Computed values

Within DFT (PBE), TaV (space group Pm-3m) (remark: doubtful: it includes the strain energy of another functional's geometry) is found to have a mixing energy relative to V and Ta in the Im-3m structure of 25.85 meV per atom.